{"formula": "monoclinic Cs7Cu7O12(O2)2", "sg": "#12", "case": "temperature: 300", "xc": "r²SCAN+U", "lattice thermal conductivity in its best direction at 300 K by the Boltzmann equation in r2SCAN+U [W/(m K)]": 0.81, "mean lattice thermal conductivity with one isotope of each element at 300 K by the Boltzmann equation in r2SCAN+U [W/(m K)]": 0.68, "free path beyond which half of the heat is carried at 300 K by the Boltzmann equation in r2SCAN+U [nm]": 12.8, "lattice thermal conductivity along a at 300 K by the Boltzmann equation in r2SCAN+U [W/(m K)]": 0.74, "lattice thermal conductivity along b at 300 K by the Boltzmann equation in r2SCAN+U [W/(m K)]": 0.70}